Crystal	Space group	Case	Functional	Remark	Result
YMo16O44	P1	-	r2SCAN+U	-	calculated energy band gap 0.90 eV
Al2CrS4	I-4	-	r2SCAN	-	average phonon frequency of the Al atoms 330 1/cm; average phonon frequency of the Cr atoms 164 1/cm; average phonon frequency of the S atoms 253 1/cm
La6Zn2In	Immm	-	r2SCAN	-	ρλ along the worst axis 35.3 ×10⁻¹⁶ Ω m²
Cu2ZnSnSeS3	P1	Sb on Sn's site	r2SCAN with HSE06 band edges	-	(+/0) donor level above the valence band 0.61 eV; donor ionization energy (+/0) 0.55 eV; acceptor ionization energy (0/−) 1.05 eV; (0/−) acceptor level below the conduction band 0.10 eV
Mn2Pd4AlSn	R-3m	-	r2SCAN	-	C_abs/V of a small sphere in water (400–700 nm) 28 μm²/μm³; C_abs/V of a small sphere in water (700–1350 nm) 5.5 μm²/μm³
Ba8BiSb3Br4	R-3m	-	r2SCAN+rVV10	-	Bader partial charge averaged over Ba sites 1.35 e; Bader partial charge averaged over Bi sites -1.79 e; Bader partial charge averaged over Sb sites -1.84 e; Bader partial charge averaged over Br sites -0.87 e
Cs2KRbCa4Bi4	I4mm	-	PBEsol	-	V/N 42.3 Å^3/atom
ZnGa2Se2S2	P1	-	r2SCAN	signs depend on the cell's orientation	piezoelectric tensor component e31 0.00 C m⁻²; piezoelectric tensor component e32 -0.01 C m⁻²; piezoelectric tensor component e33 0.00 C m⁻²; piezoelectric tensor component e34 0.01 C m⁻²; piezoelectric tensor component e35 0.03 C m⁻²; piezoelectric tensor component e36 -0.11 C m⁻²
CoNi5Pt6	Immm	-	r2SCAN	-	magnitude of the Co spin magnetic moment with spin-orbit coupling 2.22 Bohr magnetons; magnitude of the Ni spin magnetic moment with spin-orbit coupling 0.96 Bohr magnetons; magnitude of the Pt spin magnetic moment with spin-orbit coupling 0.38 Bohr magnetons; total m_s (with SOC) 8.80 μB per formula unit
Rb3TlNp2S6	C2/m	-	r2SCAN+rVV10	-	hole effective mass along [001] 1.3 m_e; b-axis hole effective mass 1.6 m_e; effective hole mass m_h along the reciprocal axis a* 22 m_e
RbAu2PSe4	I222	at 1.5 GPa	HISS	-	calculated minimum vertical band gap 2.079 eV
BaSr2O3	P-3m1	-	PBE0	-	static dielectric constant 24.9